Cs2CuVTe4 [Fddd] was studied in r²SCAN+rVV10, where its volume equals 37.2 Å³/atom.